Simulation summary

Q: What does r2SCAN give for RbZn4As2P (P4/mmm)?
A: The energy offset between the first and second valence bands is 0.00 eV.

Q: What does r2SCAN give for InNi5Sr (R-3m)?
A: The In-site Vzz is -0.70 ×10²¹ V/m², the asymmetry parameter of the electric field gradient at In is 0.00, the In quadrupolar coupling constant CQ (absolute value) is 13.1 MHz and the max. NQR freq. (In) is 2.18 MHz.

Task: estimate the r2SCAN result for Pt5Y4Ca (P4/mmm).
Answer: unscreened Drude ħω_p 6.20 eV, lowest of the three principal unscreened plasma energies 5.93 eV, ħω of the lowest plasmon 10.87 eV, −ε′/ε″ (633 nm) 0.50, solar energy absorption of an opaque layer 38 % and fraction of daylight transmitted by a 10-nm-thick film 41 %

Q: What does r2SCAN give for GaCo4 (P-1)?
A: The elastic stiffness C11 is 323 GPa, the elastic stiffness C12 is 129 GPa, the elastic stiffness C13 is 96.8 GPa, the elastic stiffness C22 is 325 GPa, the elastic stiffness C23 is 94.5 GPa and the elastic stiffness C33 is 357 GPa.

Q: What does LDA give for the (110) Al2CO surface (I-42d) (4.7 Å thick film)?
A: The surface ionisation energy is 5.0 eV.

Q: What does r2SCAN give for Sr5V3O14 (P6_3/m)?
A: The V-site Vzz is -2.39 ×10²¹ V/m², the asymmetry parameter of the electric field gradient at V is 0.19, the V quadrupolar coupling constant CQ (absolute value) is 3.00 MHz and the max. NQR freq. (V) is 0.641 MHz.

Q: What does PBEsol give for CuLi3Cl4 (R3m)?
A: The ε(0) is 5.

Task: estimate the r2SCAN result for RuNiGe4 (I4/mcm).
Answer: average volume of nickel atoms by Bader partitioning 12.0 Å³, average volume of ruthenium atoms by Bader partitioning 15.9 Å³ and average volume of germanium atoms by Bader partitioning 15.6 Å³

Task: estimate the SG4 result for Li5HF4 (R-3m) (+1.5% biaxial strain in the (0001) plane).
Answer: directionally averaged hole effective mass (harmonic mean) 1.512 m₀, elastic strain energy 1.060 meV/atom and mean in-plane stress (negative in compression) 2.194 GPa

Q: What does r2SCAN give for Lu2Ru3Si5 (P4/mnc)?
A: The average interband ε₂ between 800 and 2500 nm is 21.

Task: estimate the HSE06 + spin-orbit coupling result for electron transport in AlCsCl4 (Pnma).
Answer: thermopower S with 1e+18 carriers/cm³ at 600 K -472 μV/K, thermopower S with 1e+19 carriers/cm³ at 600 K -277 μV/K and thermopower S with 1e+20 carriers/cm³ at 600 K -110 μV/K

Q: What does r²SCAN+rVV10 with HSE06 band edges give for the point defect Mg_Er in MgEr2Se4 (Fd-3m) (remark: further charges may be stable)?
A: The number of unpaired electrons outside 4f shells in charge state 0 is 1 and the number of unpaired electrons outside 4f shells in charge state -1 is 0.00.

Task: estimate the r²SCAN+rVV10 result for the (11-1) Hg2PoSe surface (P2/m).
Answer: E_surf 0.2 J/m²

Task: estimate the rev-vdW-DF2 result for W3Ta3C2N4 (P3m1) (remark: doubtful: it includes the strain energy of another functional's geometry).
Answer: ΔHf -0.8 eV atom⁻¹

Task: estimate the r2SCAN result for Ti4WIr3 (I4/mmm).
Answer: net magnetic moment μ 0.0 μB per atom

As measured, CrPt3 (Pm-3m) has an ordered moment of 2.22 μB (for Cr, 300 K, ordered alloy).
Task: estimate the r²SCAN+rVV10 result for L12 CrPt3 (Pm-3m).
Answer: electronic density of states near the Fermi level (within about 0.4 eV) 1.079 states/eV per atom, spin polarization P close to the Fermi level 50.89 % and highest spin magnetic moment among all atomic sites 3.106 μ_B

Q: What does r²SCAN+rVV10 give for amorphous Nb57Ti37Ta6 oxide (remark: a learned potential made the glass; this method failed its lab check; its conductivities tend to be low)?
A: The Allen–Feldman thermal conductivity κAF at T = 600 K is 1.07 W/m·K.

Task: estimate the r²SCAN+U result for Ni2SrTeO6 (R3).
Answer: effective mass of electrons 0.40 m₀

Q: What does HSE06 give for the (110) surface of Ti4IrCu (P4/mmm) (4.2 Å film) (remark: doubtful: it includes the strain energy of another functional's geometry)?
A: The E_surf is 2.2 J/m².

Q: What does r2SCAN give for Ba4Ag3Al (Pmm2)?
A: The ε″ (interband, 3 eV) is 6.2 and the ε″ (interband, 5 eV) is 3.7.

Q: What does HLE16 give for BaAg2SiTeS2Se (Cm)?
A: The directionally averaged hole effective mass (harmonic mean) is 0.700 m₀.

Q: What does r²SCAN+rVV10 give for NbOBr2 (C2) (at 600 K)?
A: The median speed of the phonons responsible for heat conduction along the hardest heat-flow direction is 1.4 km s⁻¹ and the median relaxation time of heat-carrying phonons along the lowest-κ direction is 16 ps.

Q: What does r2SCAN give for ZnCa2 (I4/mcm) (remark: metallic, and in good metals electrons carry most of the heat)?
A: The bulk-to-shear modulus ratio is 2.05, the speed of sound (longitudinal) is 4.21 km s⁻¹, the transverse wave speed cT is 2.29 km s⁻¹, the mean sound velocity vm is 2.55 km s⁻¹, the TD is 242 K and the κL,min is 0.50 W/m·K.

Q: What does r²SCAN+rVV10 give for TlCuPu2Se4 (Cmcm)?
A: The conduction-band effective mass along a is 3.7 m₀, the conduction-band effective mass along c is 13 m₀ and the effective mass of electrons along the crystallographic b axis is 28 m₀.

Q: What does r2SCAN give for MoV4Hf (Cmmm)?
A: The bulk modulus K is 176 GPa.

Task: estimate the r²SCAN+rVV10 result for Bi2PtBa2 (C2/m).
Answer: average interband ε₂ between 800 and 2500 nm 16

Q: What does r²SCAN+rVV10 with HSE06 band edges give for the point defect N_Se in HfTl2Se3 (P2_1/m) (2e site, x = 0.69, y = 0.25, z = 0.01, in the growth limit that most favours the defect)?
A: The midgap formation energy is 0.54 eV.

Task: estimate the HSE06 result for Cr5O8 (C2/m).
Answer: calculated E_gap 0.3 eV

Task: estimate the r²SCAN+rVV10 result for Sn3GeTe4 (R3m) (at 300 K).
Answer: κph ∥ a 2.0 W/m·K, b-axis lattice thermal conductivity 2.0 W/m·K and lattice part of the thermal conductivity along c 2.0 W/m·K

Task: estimate the PET-OMat-S (machine-learned potential) result for Ni2YbO4 (C2/m).
Answer: isotropic shear modulus μ (Hill approximation) 33.65 GPa, Young's modulus (Voigt–Reuss–Hill average) 93.78 GPa, highest Gamma-point phonon wavenumber of the calculated cell 629.2 cm-1, Poisson's ratio νH in the Hill approximation 0.393, polycrystalline P-wave velocity 5.243 km s⁻¹ and polycrystalline transverse sound velocity 2.198 km s⁻¹

Task: estimate the r2SCAN result for Au2Ag9Ba3 (Immm).
Answer: plasma energy ħω_p 3.96 eV, rms Fermi velocity ⟨v_F²⟩^(1/2) 6.78 ×10⁵ m/s, ρ0λ product 22.4 ×10⁻¹⁶ Ω m², minimum unscreened plasma frequency 3.63 eV, maximum plasma energy ħω_p 4.42 eV and resistivity × MFP along the best axis 18.7 ×10⁻¹⁶ Ω m²

Q: What does evGW@r²SCAN give for VGaBa2O6 (Fm-3m) (in the unit cell of Ba2GaTaO6)?
A: The calculated smallest valence-to-conduction band gap at the same k-point is 3.501 eV.